DFT results

HSE06 run on BaLaBi2Se6 (P21/c) finished: theoretical band gap = 0.9 eV
HISS+SOC run on RbCsSiH₆ (F4̄3m) finished: theoretical band gap = 3.7 eV
HSE06 run on SnAl₄SiTe₂ (I4̄), (001) in-plane biaxial strain of +2% finished: theoretical band gap = 1.5 eV
HSE06 run on C₈H₄Br₃N (P2₁/c) finished: theoretical band gap = 3.9 eV
HSE06 run on Co₉Ba₂O₁₄ (R3̄) finished: theoretical band gap = 3.2 eV
N12 run on ZrRh2 (P63/mmc), on the lattice of NbRh2 finished: theoretical band gap = 0.0 eV
HSE06 run on Pt5AlP (P4/mmm) finished: theoretical band gap = 0.0 eV
HSE06 run on MgInGaSnP4 (I-4) finished: theoretical band gap = 2.0 eV
HSE06 run on PdCu₃O₆ (P2/m) finished: theoretical band gap = 0.7 eV
PBE0 run on SrZrO3 (Pnma), +3% biaxial strain in the (100) plane, other dimensions held finished: theoretical band gap = 5.8 eV
HSE06 run on Zn₄MgSe₄Te (Imm2) finished: theoretical band gap = 2.1 eV
HSE06 run on Eu₂GeS₄ (P2₁/m) finished: theoretical band gap = 1.9 eV
HSE06 run on RaMg2As2 (P-3m1) finished: theoretical band gap = 1.7 eV
r2SCAN run on V₂GeO₆ (C2/m), ferromagnetically ordered finished: theoretical band gap = 0.0 eV
GW (G₀W₀@HSE06) run on In₃Sc₅N₈ (Pmmm) finished: theoretical band gap = 1.9 eV
HSE06 run on MgPmCsTe₃ (P2₁/m) (remark: 4f levels left out) finished: theoretical band gap = 2.3 eV
r2SCAN run on ScAgRa₂O₄ (P4/mmm) finished: theoretical band gap = 2.5 eV
HSE06 run on Ti₂N₂S (Cmc2₁), uniaxial strain ε = -2% along [001] finished: theoretical band gap = 2.2 eV
r²SCANh run on Ga₂SrO₃Cl₂ (P3̄) finished: theoretical band gap = 4.2 eV
r2SCAN run on Zn₄As₃P₅ (P1), cell parameters taken from Cd₄As₃P₅ finished: theoretical band gap = 1.5 eV
r²SCAN+SOC run on Y2CoCu (P4/mmm) (remark: not the ground state) finished: theoretical band gap = 0.0 eV
HSE06+D3 run on Sn₂Zr₂S₅Se₃ (P3m1) finished: theoretical band gap = 1.3 eV
optB88-vdW run on CuRu₃Ti₄ (Pmmm) finished: theoretical band gap = 0.0 eV
HSE06 run on Sr4Th3ZrN8 (R-3m) finished: theoretical band gap = 1.4 eV